{"compound": "orthorhombic KNaPdS₂", "space_group": "Pmmn, no. 59", "method": "r²SCAN+rVV10", "crystal density [g/cm3]": 3.60, "formation energy ΔEcp relative to the most competing phases [meV/atom]": 13, "atomization energy per atom [eV/atom]": 3.55}
{"compound": "orthorhombic cadmium titanate", "space_group": "Pnma, no. 62", "method": "r²SCAN+U", "crystal density [g/cm3]": 6.28, "formation energy ΔEcp relative to the most competing phases [meV/atom]": 27, "experimental value": "density = 6.5 g/cm³ (orthorhombic, 298 K)"}
{"compound": "GaAl4As5", "space_group": "Cc", "method": "r²SCAN+rVV10", "crystal density [g/cm3]": 4.04, "formation energy ΔEcp relative to the most competing phases [meV/atom]": 10, "atomization energy per atom [eV/atom]": 3.90}
{"compound": "double perovskite Ba₂MnMoO₆", "space_group": "Fm-3m, no. 225", "method": "r²SCAN+U+rVV10", "crystal density [g/cm3]": 6.35, "formation energy ΔEcp relative to the most competing phases [meV/atom]": -40}
{"compound": "hexagonal Cd₃Sm", "space_group": "P6₃/mmc, no. 194", "method": "r2SCAN", "crystal density [g/cm3]": 8.31, "formation energy ΔEcp relative to the most competing phases [meV/atom]": 63, "N(EF) [per eV per atom]": 0.83}
{"compound": "tetragonal Os₂P₂Th", "space_group": "I4/mmm, no. 139", "method": "r2SCAN", "crystal density [g/cm3]": 12.89, "formation energy ΔEcp relative to the most competing phases [meV/atom]": 93, "atomization energy per atom [eV/atom]": 6.60, "N(EF) [per eV per atom]": 0.37}
{"compound": "monoclinic Hf₂Mg₃S₈Ta₂", "space_group": "Cm, no. 8", "method": "PBEsol", "crystal density [g/cm3]": 6.77}
{"compound": "YCd2AuSe4", "space_group": "P-3m1", "method": "r2SCAN", "crystal density [g/cm3]": 5.78, "formation energy ΔEcp relative to the most competing phases [meV/atom]": 32, "atomization energy per atom [eV/atom]": 3.53}
{"compound": "monoclinic F₄Mn₂SiTh", "space_group": "Cm, no. 8", "method": "r²SCAN+U", "crystal density [g/cm3]": 5.46, "formation energy ΔEcp relative to the most competing phases [meV/atom]": 456}
{"compound": "CePtSi2", "space_group": "Cmcm", "method": "r2SCAN", "crystal density [g/cm3]": 8.53, "formation energy ΔEcp relative to the most competing phases [meV/atom]": -20, "atomization energy per atom [eV/atom]": 5.82, "N(EF) [per eV per atom]": 0.65}
{"compound": "tetragonal CaO₄Pt₂", "space_group": "I4₁/a, no. 88", "method": "r2SCAN", "crystal density [g/cm3]": 9.47, "formation energy ΔEcp relative to the most competing phases [meV/atom]": 25, "atomization energy per atom [eV/atom]": 4.96, "N(EF) [per eV per atom]": 0.44}
{"compound": "rhombohedral Mg₁₃Nd₃", "space_group": "R3m, no. 160", "method": "PBE", "crystal density [g/cm3]": 3.00, "formation energy ΔEcp relative to the most competing phases [meV/atom]": 53, "N(EF) [per eV per atom]": 0.81}